{"compound": "γ-CuTi-type ZrAg", "method": "EAM (force field)", "remark": "doubtful: it relaxed to a cell whose proportions differ from the given one's by over 8%", "conventional cell volume [Å³]": 81.41, "number of formula units Z": 2}
{"compound": "Nb3AlC", "space_group": "Cmcm", "method": "DFT (r2SCAN)", "unit cell volume (20 atoms) [Å³]": 301.0}